First-principles data

r2SCAN with the coupling to phonons run on ZrY2N3 (Immm) finished: electronic heat capacity coefficient calculated with r2SCAN, after any correction for spin-orbit interaction = 3.76 mJ/(mol K²)
r2SCAN with the coupling to phonons run on CuNbZr (P4/nmm), spin-orbit: if heavy finished: electronic heat capacity coefficient calculated with r2SCAN, after any correction for spin-orbit interaction = 10.03 mJ/(mol K²)
r2SCAN with the coupling to phonons run on AgNi2Si4 (R-3m) finished: electronic heat capacity coefficient calculated with r2SCAN, after any correction for spin-orbit interaction = 4.60 mJ/(mol K²)